* RbO3Cl [P21/m], on the lattice of KO3Cl: vdW-DF-C09 (remark: doubtful: it relaxed to a cell whose proportions differ from the given one's by over 8%) calculated minimum direct energy gap 4.974 eV
* C16H11BrO [P21/c]: HISS calculated minimum direct energy gap 2.958 eV, mh* (harmonic average over directions) 4.154 m_0
* As1 Bi1 Ca1 O6 [P312]: HSE12 calculated minimum direct energy gap 3.997 eV
* La1 O3 Y1 [P-6m2], biaxially strained by -0.8% in the (0001) plane: HSE06 calculated minimum direct energy gap 3.522 eV, mh* (harmonic average over directions) 1.536 m_0, elastic strain energy 2.041 meV atom⁻¹, mean in-plane stress (negative in compression) -1.777 GPa